{"formula": "CSe", "sg": "Pnma", "xc": "r²SCAN+D3(BJ)", "remark": "doubtful", "unit cell volume [Å³]": 217.6, "number of atoms in the cell": 8}